Calculations on KTl2Sb (Cmcm) with r2SCAN+rVV10 yield an interband ε2 at 3 eV of 19 and an interband ε2 at 5 eV of 3.2.
Calculations on Ti3MnCo2 (P4/mmm) with r2SCAN yield an interband ε2 at 3 eV of 29 and an interband ε2 at 5 eV of 9.9.
Calculations on Nb6WPt (I4/mmm) with r2SCAN yield an interband ε2 at 3 eV of 17 and an interband ε2 at 5 eV of 16.
With r2SCAN, we obtain for YPt (Cmcm) an interband ε2 at 3 eV of 13 and an interband ε2 at 5 eV of 7.8.
Calculations on ScGeSe (P4/nmm) with r2SCAN yield an interband ε2 at 0.5 eV of 19, an interband ε2 at 0.75 eV of 16, an interband ε2 at 1 eV of 9.8, an interband ε2 at 1.25 eV of 7.3, an interband ε2 at 1.5 eV of 12 and an interband ε2 at 2 eV of 8.2.
Calculations on Y2ScZnO (P4/mmm) with r2SCAN yield an interband ε2 at 3 eV of 8.6 and an interband ε2 at 5 eV of 5.0.
Calculations on Mg5Pt6Cu (Immm) with r2SCAN yield an interband ε2 at 0.5 eV of 48, an interband ε2 at 0.75 eV of 23, an interband ε2 at 1 eV of 16, an interband ε2 at 1.25 eV of 15, an interband ε2 at 1.5 eV of 19 and an interband ε2 at 2 eV of 17.
Calculations on Y2Cu4GaSi3 (P-4m2) with r2SCAN yield an interband ε2 at 0.5 eV of 61, an interband ε2 at 0.75 eV of 30, an interband ε2 at 1 eV of 22, an interband ε2 at 1.25 eV of 15, an interband ε2 at 1.5 eV of 13 and an interband ε2 at 2 eV of 16.
Calculations on ScZr2Ni4Ge4 (Immm) with r2SCAN yield an interband ε2 at 3 eV of 15 and an interband ε2 at 5 eV of 11.
Calculations on Mg4RhPtSi2 (P-6m2) with r2SCAN yield an interband ε2 at 0.5 eV of 5.4, an interband ε2 at 0.75 eV of 22, an interband ε2 at 1 eV of 15, an interband ε2 at 1.25 eV of 14, an interband ε2 at 1.5 eV of 10 and an interband ε2 at 2 eV of 15.
Calculations on D019 Fe3Ga (P63/mmc) with r2SCAN yield an interband ε2 at 0.5 eV of 54, an interband ε2 at 0.75 eV of 35, an interband ε2 at 1 eV of 32, an interband ε2 at 1.25 eV of 26, an interband ε2 at 1.5 eV of 31 and an interband ε2 at 2 eV of 23.
With r2SCAN, we obtain for Sr3Zn2In2Ge4 (P-3m1) an interband ε2 at 0.5 eV of 4.0, an interband ε2 at 0.75 eV of 1.6, an interband ε2 at 1 eV of 1.7, an interband ε2 at 1.25 eV of 9.4, an interband ε2 at 1.5 eV of 19 and an interband ε2 at 2 eV of 25.
Calculations on VAu2 (Immm) with r2SCAN yield an interband ε2 at 3 eV of 19 and an interband ε2 at 5 eV of 9.6.
With r2SCAN, we obtain for Ag12GaAl3 (P4/mmm) an interband ε2 at 0.5 eV of 29, an interband ε2 at 0.75 eV of 32, an interband ε2 at 1 eV of 12, an interband ε2 at 1.25 eV of 9.3, an interband ε2 at 1.5 eV of 11 and an interband ε2 at 2 eV of 8.6.
Calculations on Ti3Rh2Si3 (Cmcm) with r2SCAN yield an interband ε2 at 3 eV of 14 and an interband ε2 at 5 eV of 9.9.
Calculations on Ho4PdGa12 (Im-3m) with r2SCAN yield an interband ε2 at 0.5 eV of 117, an interband ε2 at 0.75 eV of 74, an interband ε2 at 1 eV of 57, an interband ε2 at 1.25 eV of 47, an interband ε2 at 1.5 eV of 37 and an interband ε2 at 2 eV of 28.
With r2SCAN, we obtain for Nb2V2GeSi (P4mm) an interband ε2 at 3 eV of 20 and an interband ε2 at 5 eV of 8.2.
With r2SCAN, we obtain for CaTiIr2 (P4/mmm) an interband ε2 at 3 eV of 17 and an interband ε2 at 5 eV of 11.
With r2SCAN, we obtain for CuGa3 (Immm) an interband ε2 at 0.5 eV of 138, an interband ε2 at 0.75 eV of 80, an interband ε2 at 1 eV of 60, an interband ε2 at 1.25 eV of 43, an interband ε2 at 1.5 eV of 33 and an interband ε2 at 2 eV of 38.
With r2SCAN, we obtain for Sc6Zn5In (Immm) an interband ε2 at 3 eV of 12 and an interband ε2 at 5 eV of 7.5.
With r2SCAN, we obtain for Cu2PdGa (P4/mmm) an interband ε2 at 3 eV of 8.9 and an interband ε2 at 5 eV of 6.6.
Calculations on Ba3YbRu2O9 (P63/mmc) with r2SCAN yield an interband ε2 at 0.5 eV of 2.3, an interband ε2 at 0.75 eV of 1.1, an interband ε2 at 1 eV of 3.4, an interband ε2 at 1.25 eV of 2.1, an interband ε2 at 1.5 eV of 5.9 and an interband ε2 at 2 eV of 1.8.
With r2SCAN, we obtain for RhGaAl4 (I41/amd) an interband ε2 at 3 eV of 19 and an interband ε2 at 5 eV of 7.7.
Calculations on PdAgZn4 (F-43m) with r2SCAN yield an interband ε2 at 0.5 eV of 33, an interband ε2 at 0.75 eV of 43, an interband ε2 at 1 eV of 36, an interband ε2 at 1.25 eV of 21, an interband ε2 at 1.5 eV of 14 and an interband ε2 at 2 eV of 19.
With r2SCAN, we obtain for La2Mg3Cu2Al (Cm) an interband ε2 at 0.5 eV of 60, an interband ε2 at 0.75 eV of 43, an interband ε2 at 1 eV of 39, an interband ε2 at 1.25 eV of 34, an interband ε2 at 1.5 eV of 32 and an interband ε2 at 2 eV of 25.
With r2SCAN+rVV10, we obtain for Ba4Sb2F (I4/mmm) an interband ε2 at 0.5 eV of 5.7, an interband ε2 at 0.75 eV of 7.3, an interband ε2 at 1 eV of 4.9, an interband ε2 at 1.25 eV of 1.8, an interband ε2 at 1.5 eV of 1.0 and an interband ε2 at 2 eV of 2.7.
Calculations on MgAg6Ga5 (C2/m) with r2SCAN yield an interband ε2 at 0.5 eV of 163, an interband ε2 at 0.75 eV of 76, an interband ε2 at 1 eV of 45, an interband ε2 at 1.25 eV of 32, an interband ε2 at 1.5 eV of 24 and an interband ε2 at 2 eV of 18.
Calculations on TiCrMn2 (Fm-3m) with r2SCAN yield an interband ε2 at 0.5 eV of 69, an interband ε2 at 0.75 eV of 27, an interband ε2 at 1 eV of 27, an interband ε2 at 1.25 eV of 20, an interband ε2 at 1.5 eV of 21 and an interband ε2 at 2 eV of 19.
Calculations on ThGeTe (I4/mmm) with r2SCAN+rVV10 yield an interband ε2 at 3 eV of 18 and an interband ε2 at 5 eV of 10.
Calculations on YScZr2 (Amm2) with r2SCAN yield an interband ε2 at 0.5 eV of 29, an interband ε2 at 0.75 eV of 28, an interband ε2 at 1 eV of 29, an interband ε2 at 1.25 eV of 31, an interband ε2 at 1.5 eV of 30 and an interband ε2 at 2 eV of 31.
With r2SCAN, we obtain for Pd4PtCu3 (Pmma) an interband ε2 at 0.5 eV of 135, an interband ε2 at 0.75 eV of 84, an interband ε2 at 1 eV of 56, an interband ε2 at 1.25 eV of 39, an interband ε2 at 1.5 eV of 29 and an interband ε2 at 2 eV of 19.
Calculations on BaCuSnSb (Cmcm) with r2SCAN+rVV10 yield an interband ε2 at 0.5 eV of 47, an interband ε2 at 0.75 eV of 37, an interband ε2 at 1 eV of 22, an interband ε2 at 1.25 eV of 21, an interband ε2 at 1.5 eV of 20 and an interband ε2 at 2 eV of 14.